According to DFT (PBEsol), NbS2F [Amm2, #38] has a unit cell volume of 380.9 Å³ and a number of atoms in the cell of 16.
According to DFT (PBEsol), Sc2MnCuSi4 [Amm2, #38] has a unit cell volume of 226.8 Å³ and a number of atoms in the cell of 16.
At the r2SCAN meta-GGA level, Li4BeSiO2N2 [Pmmn, #59] shows a volume of the unit cell of 195.6 Å³, a number of formula units Z of 2 and a volume per atom of 9.780 Å³.
According to rev-vdW-DF2, HfZr2 [P6/mmm, #191] has a volume of the conventional unit cell (Z = 1) of 67.25 Å³.
At the r2SCAN meta-GGA level, SiGe2 [P-3m1, #164] shows a cell volume V (Z = 2) of 130.9 Å³.
At the r2SCAN+rVV10 level, TlLaI4 [C2/m, #12] shows a volume of the unit cell (Z = 2) of 551.6 Å³.
At the r2SCAN+rVV10 level, Sc5AsTe5 [C2/m, #12] shows a cell volume V of 572.7 Å³ and a number of atoms in the cell of 22.
At the PET-OMat-S (machine-learned potential) level, Ge2SeTe [Cm, #8] shows a unit cell volume of 209.5 Å³, a number of formula units Z of 2 and a volume per atom of 26.19 Å³.
According to r2SCAN meta-GGA, Mn2PtAl [I4/mmm, #139] has a unit cell volume (8 atoms) of 115.0 Å³.
According to HSE06 hybrid DFT, CaSO4 [Pmn21, #31] has a unit cell volume (Z = 2) of 159.5 Å³ and a volume per atom of 13.29 Å³.
According to SevenNet-l3i5+D3(BJ) (machine-learned potential), SrPb2F6 [Immm] has a unit cell volume of 309.4 Å³ and a number of formula units Z of 2.
At the N12 level, ordered Hf1.5Zr0.5Ni3 [Cm, #8] shows a volume of the conventional unit cell (20 atoms) of 293.1 Å³ and a volume per atom of 14.66 Å³.
At the r2SCAN+rVV10 level, Ge2TiF8 [C2/m, #12] shows a unit cell volume of 312.3 Å³ and a number of formula units Z of 2.
At the r2SCAN meta-GGA level, CdScAu [P-62m, #189] shows a unit cell volume of 179.9 Å³, a number of formula units Z of 3 and a volume per atom of 19.99 Å³.
At the r2SCAN meta-GGA level, Co2NiCu3Sn6 [R-3, #148] shows a conventional cell volume (hexagonal axes) of 634.4 Å³ and a number of atoms in the cell of 36.
At the Stillinger-Weber (force field) level, ordered Hg0.4Zn0.6S0.6Se0.4 [Cm, #8] shows a cell volume (20 atoms) of 457.7 Å³.
According to PET-OMat-S (machine-learned potential), CdHg2SeTe2 [P3m1, #156] has a volume of the conventional unit cell of 208.2 Å³ and a number of formula units Z of 1.
According to optB88-vdW, HgZnSSe [R3m] has a volume of the unit cell (hexagonal axes) of 293.5 Å³ and a number of atoms in the cell of 12.
At the PBE+U level, CsFeSe2O8 [P321, #150] shows a volume of the conventional unit cell of 229.4 Å³ and a number of formula units Z of 1.
At the DFT (PBEsol) level, Sr3Hg2Sn2 [Immm, #71] shows a unit-cell volume (Z = 2) of 439.4 Å³ and a volume per atom of 31.39 Å³.
According to r2SCAN meta-GGA, Sc3Pd2Ga4 [P-6, #174] has a unit cell volume (Z = 1) of 156.0 Å³ and a volume per atom of 17.34 Å³.
At the r2SCAN+rVV10 level, LiBiCl4 [Cmmm, #65] shows a volume of the unit cell of 309.2 Å³, a number of formula units Z of 2 and a volume per atom of 25.77 Å³.
At the r2SCAN+U level, Li3Fe2Cl8 [C2/m, #12] shows a unit cell volume of 559.5 Å³ and a number of atoms in the cell of 26.
According to RPBE, Cr2SiO4 [Fddd, #70] has a conventional cell volume (Z = 8) of 668.1 Å³.